Computed values

[r2SCAN] Ra2GdNpO6 (Fm-3m): energy above hull = 0.0 meV/atom, cohesive energy = 6.19 eV/atom, density = 9.04 g/cm³
[r2SCAN+rVV10] Cs2GdNaP2 (Ibam, no. 72): energy above hull = 0.0 meV/atom, cohesive energy = 3.22 eV/atom, density = 4.21 g/cm³